Formula & Symmetry & System & Method & Energy of the lowest-lying structure found with net charge +1 and pair distance 4.01 Å, referenced to the closest pair [eV] & Energy of the lowest-lying structure found with net charge +1 and pair distance 4.71 Å, referenced to the closest pair [eV] & Energy of the lowest-lying structure found with net charge +1 and pair distance 5.68 Å, referenced to the closest pair [eV] \\
\hline
diamond-cubic Ge & Fd-3m & substitutional arsenic impurity complexed with a substitutional tin impurity (As_Ge–Sn_Ge) & r2SCAN & 0.12 & 0.13 & 0.12 \\